crystal  space group  method  hole mass (along c) [m_e]  hole mass (normal to the bc plane) [m_e]
GdWO<sub>4</sub>I  C2/m  DFT-r2SCAN  0.23  25